First-principles data

HSE06 hybrid DFT run on melt-quenched amorphous Al2O3–SiO2–La2O3 (44 mol% Al2O3, 50.7 mol% SiO2, 5.2 mol% La2O3) (remark: a learned potential made the glass) finished: calculated gap with tail states = 5.620 eV
r2SCAN+rVV10 run on Cr2AlC(0001) [P63/mmc] grown on SnS(100) [Pnma] finished: shortest distance across = 2.20 Å, interface dipole = 0.388 eV
r2SCAN+rVV10 shifted to the HSE06 gap run on Tl2SmErS4 [P2/m] finished: refractive index at 589 nm (along b) = 2.74, refractive index at 589 nm (along a) = 2.74, refractive index at 589 nm (perpendicular to the ab plane) = 2.82
r2SCAN meta-GGA run on K6Au2HgO [C2/m] finished: interband ε2 (0.5 eV) = 18, interband ε2 (0.75 eV) = 10, interband ε2 (1 eV) = 7.9, interband ε2 (1.25 eV) = 5.5, interband ε2 (1.5 eV) = 3.8, interband ε2 (2 eV) = 4.1